[r²SCAN with HSE06 band edges] ZrCuNaS3 in Cmcm, S-site F, at (0, 0.37, 0.56), Wyckoff 8f, defect E_form minimized over allowed chemical potentials (remark: further charges may be stable): defect formation energy ΔHD,q (q = +1, EF = EV) = 0.13 eV